HSE06+SOC run on ZrAs2 (space group Pnma) finished: undoped c-axis Seebeck coefficient at 300 K = -11 uV/K, undoped c-axis Seebeck coefficient at 600 K = -14 uV/K, undoped c-axis Seebeck coefficient at 900 K = -12 uV/K
r²SCAN run on LiHf3Si3 (space group C2/m) finished: B_0 = 136 GPa
r2SCAN with HSE06 band edges run on cuspidine-type Pr4Ga2O9, substitutional F impurity at the O site (F_O), site 4e, (x, y, z) = (0.42, 0.0, 0.11), μ limit with the lowest defect E_form (remark: further charges may be stable) finished: defect formation energy E^f for a mid-gap Fermi level = -0.54 eV
PBEsol+DMFT at 600 K with a fixed double counting, paramagnetic run on CoRu3 (space group P-3m1) finished: paramagnetic DMFT band gap = 0.0 eV, ratio of the DMFT effective mass to the band mass = 1.75, γ_DMFT per f.u. = 21.2 mJ/(mol K²), largest instantaneous local magnetic moment along one axis from DMFT = 1.66 Bohr magnetons, largest dynamically screened local magnetic moment along a single axis in the paramagnetic phase (DMFT) = 0.75 Bohr magnetons
r²SCAN run on Pd6AuBi2 (space group C2/m) finished: calculated band gap = 0.00 eV
r²SCAN run on Cu2ZnSi (space group R-3m) (remark: metallic, and in good metals electrons carry most of the heat) finished: K/μ = 3.22, longitudinal sound velocity = 5.05 km s⁻¹, shear sound velocity = 2.37 km s⁻¹, average acoustic velocity = 2.67 km s⁻¹, Debye temperature = 343 K, minimum lattice contribution to the thermal conductivity = 1.0 W m⁻¹ K⁻¹
r²SCAN run on TiGaCl6 (space group R-3) (remark: without LO-TO splitting) finished: highest phonon wavenumber at q = 0 (without LO–TO splitting) = 281 1/cm
r²SCAN run on Cu2In2O5 (space group Pna21) finished: C11 = 250 GPa, C12 = 85.6 GPa, C13 = 116 GPa, C22 = 207 GPa, C23 = 98.2 GPa, C33 = 268 GPa
GGA-PBEsol run on KAgBr2 (space group Pmmn), superlattice, 2/2 stacking (remark: doubtful) finished: harmonic mean of the directional hole effective masses = 1.178 m_e
r²SCAN run on Nb5AlSn2 (space group I4/mcm) finished: unscreened free-carrier plasma energy ħω_p = 2.96 eV, minimum unscreened ħω_p over polarizations = 2.54 eV, energy of the lowest plasmon mode = 19.56 eV, solar absorptivity of the opaque material = 42 %, VLT (10 nm film) = 21 %, width of the photon-energy range with hyperbolic dispersion = 0.00 eV
optPBE-vdW run on Y5Sc3As4P4 (space group C2/m) finished: formation energy referenced to the R-3m phases of Y5Sc3As8 and Y5Sc3P8 = 7.672 meV per atom
r2SCAN+rVV10 run on ZnB12H12 (space group P-1) finished: m_h* at 16° from [1−1−1] = 3.6 m_e, effective mass of holes at 15° to the ac-plane normal = 7.1 m_e, hole eff. mass (15° from a) = 12 m_e
r²SCAN run on TiTcCoSn (space group F-43m) finished: absolute value of the spin moment μ_S at the Co site (SOC included) = 0.51 Bohr magnetons
r²SCAN run on D019 Sc3In finished: density of electronic states g(E) within roughly 0.2 eV on either side of the Fermi level = 1.780 states/eV per atom
r2SCAN+U run on Na3Co(CO3)2Cl (space group Fd-3) finished: magnitude of e²qQ/h at the Co site = 95.0 MHz, maximum cobalt nuclear quadrupole resonance (NQR) frequency = 20.4 MHz, electric field gradient V_zz at C = 3.05 ×10²¹ V/m², electric field gradient asymmetry η at the carbon nucleus = 0.00, electric field gradient V_zz at O = -13.0 ×10²¹ V/m², electric field gradient asymmetry η at the oxygen nucleus = 0.96
r²SCAN run on Ti2V (space group Cmmm) finished: ω_p = 3.42 eV, rms Fermi velocity ⟨v_F²⟩^(1/2) = 2.52 ×10⁵ m/s, ρλ = 11.4 ×10⁻¹⁶ Ω m², lowest Drude plasma frequency = 2.96 eV, largest principal value of ω_p = 3.93 eV, ρ_0λ along the best axis = 8.01 ×10⁻¹⁶ Ω m²